1. AlCd2AgSe2S2 (Cm): derived from AMSET without the carriers' screening of phonons (r²SCAN's bands fitted to HSE06's, with spin-orbit coupling), and from the phonons' Boltzmann equation (r²SCAN+rVV10) peak figure of merit with electrons at 600 K for the lattice scaled from 300 K 0.369